Calculated properties

LaIrGe [P2$_1$3, #198] by r2SCAN meta-GGA → total magnetic moment 0.00 μB/formula unit